DFT results

Formula, Symmetry, System, Theory, Result
hexagonal WN, No. 187, "(101̄0)-plane biaxial strain: +2%, cell clamped out of plane", DFT-HSE06, "density of states within about 0.2 eV of the Fermi level 0.454 states/eV per atom; mean Fermi velocity 8.087 10⁵ m/s; energy relative to the unstrained cell 24.82 meV/atom; mean in-plane stress, positive in tension 18.78 GPa"
Sc2In2SbTe3, Imm2, -, DFT-HSE06, density of states within about 0.2 eV of the Fermi level 0.229 states/eV per atom